Simulation summary

Br1 F1 Mn1 (space group P21/m) by r2SCAN+U+rVV10 => shortest Mn–F distance 2.11 Å, shortest Mn–Br distance 2.63 Å
I5 Li1 Rb1 Y1 (space group C2/c) by r2SCAN+rVV10 => shortest Li–I distance 2.71 Å, shortest Y–I distance 3.01 Å, shortest Rb–I distance 3.56 Å
RbVOF3 (space group Pbam) by r2SCAN+U => shortest V–O distance 1.60 Å, shortest V–F distance 1.89 Å, shortest Rb–F distance 2.86 Å
Br2 Cd1 O2 Pb2 (space group C2/m) by r2SCAN+rVV10 => shortest Cd–O distance 2.15 Å, shortest Pb–O distance 2.30 Å, shortest Cd–Br distance 2.87 Å